At the r2SCAN+rVV10, quasi-harmonic to first order level, Dy₅SnSe₄ (space group I4/m) shows a r2SCAN average linear TEC in the range 300–1000 K of 11.7 ppm/°C, a r2SCAN thermal pressure coefficient at 300 K of 2.72 MPa/K, a thermodynamic Gruneisen parameter γth at T = 300 K from the r2SCAN meta-GGA of 1.66 and an average linear CTE at 300 K (r2SCAN) of 11.3 ppm/°C.